We ran SOGGA on stannite-type copper cadmium tin selenide (shear strain of +6.75% between the [100] and [001] directions) and found that its energy relative to the unstrained cell is 9.723 meV/atom and its shear stress is 1.954 GPa.
When Mg vacancy in SrMg3SiN4 (I41/a) (site 16f at 0.02 0.41 0.56, in the growth that favours it most) is calculated with r²SCAN with HSE06 band edges, the formation energy with Fermi level in mid gap is 2.58 eV.
When CaWON₂ (P1) is calculated with r²SCAN, the distance to the next valence band is 0.42 eV.
When 2H-vanadium(IV) telluride (P6₃/mmc) is calculated with r²SCAN+rVV10, the formation energy is -0.41 eV per atom.
We ran r²SCAN with spin–orbit coupling on MoNi₃Pt₂ (C2/m) and found that its spin magnetisation is 0.17 T.
We ran GGA-PBEsol on LaTi2Al20 (Fd-3m) and found that its formation energy is -0.25 eV per atom.
We ran HSE03 on ZnTlGaSe₂Te₂ (C2) and found that its computed band gap is 0.75 eV.
We ran GGA-PBEsol on Ta2Si (P-3m1) (-3% biaxial strain in the (10-10) plane) and found that its lowest optical phonon at the zone centre (negative if imaginary) is 123.2 cm⁻¹.
When FeGe₄P₄ (P1) is calculated with r²SCAN, the elastic constant (C45) is 10.4 GPa, the elastic constant (C46) is -6.5 GPa and the elastic constant (C56) is 2.0 GPa.
We ran r²SCAN+rVV10 on C₁₄H₆F₈Si (C2/c) and found that its electrons per atom (filled shells, F 2p) is 5.2 and its band centre from the valence band top (filled shells, F 2p) is -6.25 eV.
When Ba₂Ag₃GaGe₄ (P4̄m2) is calculated with r²SCAN, the resistivity times mean free path along worst axis is 43.5 ×10⁻¹⁶ Ω m².
When BaZnSbF₇ (P2₁/c) is calculated with r²SCAN, the field gradient Vzz (Ba) is -12.2 ×10²¹ V/m², the field gradient's asymmetry (Ba) is 0.32, the quadrupole coupling size (Ba) is 69.5 MHz, the highest NQR line (Ba) is 35.4 MHz, the field gradient Vzz (Zn) is -6.60 ×10²¹ V/m² and the field gradient's asymmetry (Zn) is 0.27.
We ran r²SCAN with HSE06 band edges on F on O's site in BaAl2(P2O7)2 (P-1) (site 2i at 0.23 0.64 0.98, in the growth that favours it most) and found that its formation energy with Fermi level in mid gap is 1.22 eV.
We ran DD-RSH-CAM on N vacancy in SrSi7N10 (Pc) (site 2a at 0.63 0.13 0.3) (remark: further charges may be stable) and found that its transition level above valence band (-1/-2) is 5.23 eV, its transition level below conduction band (-1/-2) is 1.10 eV, its transition level above valence band (-2/-3) is 5.58 eV and its transition level below conduction band (-2/-3) is 0.75 eV.
We ran r²SCAN on SrLaGa₃ (Cmcm) and found that its formation energy is -0.62 eV per atom.
When Y₂O₂(CN₂) (yttrium dioxymonocyanamide) (P3̄m1) is calculated with HSE06, the electronic permittivity is 3.64, the refractive index is 1.91, the birefringence is 0.281, the reflectance below the gap is 0.098 and the electronic polarisability is 10.9 Å³ per formula unit.
When RbInOSe (Pmc2₁) is calculated with r²SCAN+rVV10 shifted to the HSE06 gap, the refractive index at 589 nm (along a) is 2.23, the refractive index at 589 nm (along b) is 2.03 and the refractive index at 589 nm (along c) is 1.96.
We ran PBEsol+DMFT on MnSn2SbO8 (Cmmm) and found that its largest lasting moment of a d shell in the paramagnet is 3.922 μB and its largest instantaneous moment of a d shell is 3.995 μB.
When a self-trapped hole in C₁₇H₁₆N₂ (P1̄) is calculated with r²SCAN+rVV10, the trapping energy is 0.18 eV, the level above valence band is 0.50 eV and the distortion energy is 0.32 eV.
We ran r²SCAN on ZnInON (Pmc2₁) and found that its r2SCAN gap without the coupling is 0.47 eV.
We ran r²SCAN on Fr₃(SO₄)₂ (C2/m) and found that its field gradient Vzz (S) is 1.21 ×10²¹ V/m², its field gradient's asymmetry (S) is 0.58, its quadrupole coupling size (S) is 2.02 MHz and its highest NQR line (S) is 1.07 MHz.
We ran r²SCAN on Y5GaAl4 (P4/mmm) and found that its states at the Fermi level is 0.34 per eV per atom.
When Te₀.₅₅Se₀.₃₂Ge₀.₁₃ glass is calculated with r²SCAN+rVV10 (remark: a learned potential made the glass; its conductivities tend to be high), the Cahill-Pohl minimum thermal conductivity at 300 K is 0.23 W/(m K), the Cahill-Pohl minimum thermal conductivity at high temperature is 0.23 W/(m K), the longitudinal speed of sound is 2.09 km/s and the transverse speed of sound is 1.12 km/s.
We ran r²SCAN on GaRhS₃ (Pnma) (evaluated at temperature T = 300 K) and found that its lattice thermal conductivity within one 100 nm grain (a) is 3.7 W/(m K), its lattice thermal conductivity within one 100 nm grain (b) is 22 W/(m K) and its lattice thermal conductivity within one 100 nm grain (c) is 4.5 W/(m K).
We ran r²SCAN on MnPdSi (Pnma) and found that its quadrupole coupling size (Pd) is 22.5 MHz, its highest NQR line (Pd) is 6.54 MHz, its field gradient Vzz (Si) is 0.97 ×10²¹ V/m² and its field gradient's asymmetry (Si) is 0.07.
When Ba₃SrU₂O₉ (C2) is calculated with r²SCAN+U shifted to the HSE06 gap, the onset of direct absorption at 1 per μm is 5.19 eV, the computed onset above band gap is 1.32 eV, the onset of direct absorption at 10 per μm is 5.47 eV, the direct absorption at 589 nm is 0.00 per μm and the efficiency of an ideal solar cell 0.5 μm thick by direct absorption is 0.0 %.
When ordered CaHf₀.₅Ti₀.₅N₂ (P2/m) is calculated with r²SCAN, the bulk modulus is 186 GPa.
When CuAu₂ (I4/mmm) is calculated with r²SCAN, the reflectance (450 nm) is 49 %, the reflectance (550 nm) is 60 %, the reflectance (633 nm) is 69 % and the reflectance (650 nm) is 73 %.
When ScGa₂AlS₆ (C2/c) is calculated with r²SCAN, the elastic constant (C46) is 9.4 GPa.
When Pd3B (P6322) is calculated with r²SCAN, the mean Bader basin volume (Pd) is 15.7 Å³ and the mean Bader basin volume (B) is 6.1 Å³.
We ran r²SCAN with HSE06 band edges on a tantalum-on-titanium substitution in anatase (titania) (in the growth limit that most favours this defect) (remark: further charges may be stable) and found that its formation energy with Fermi level in mid gap is -1.60 eV.
We ran HSE06 with spin–orbit coupling on SrBiO3 (C2/c) and found that its undoped Seebeck coefficient (900 K) is -318 μV/K.